Calculated properties

Formula; Space group; Method; Cell volume (Z = 1) [Å³]; Volume per atom [Å³]
V4P2O; P-6m2; r²SCAN; 90.72; 12.96